At the r2SCAN+rVV10 level, amorphous Hf76Al24 oxide (remark: a learned potential made the glass) shows a vibrational entropy S_vib at 300 K of 2.27 k_B per atom and a zero-point energy of 72.4 meV/atom. According to r2SCAN meta-GGA, Rb4MgF6 in R-3c has a C_V,m at 50 K of 82 J/(mol K), a C_V,m at 100 K of 161 J/(mol K), a C_V,m at 200 K of 230 J/(mol K), a C_V,m at 298 K of 252 J/(mol K), a C_V,m at 600 K of 268 J/(mol K) and a C_V,m at 1000 K of 272 J/(mol K).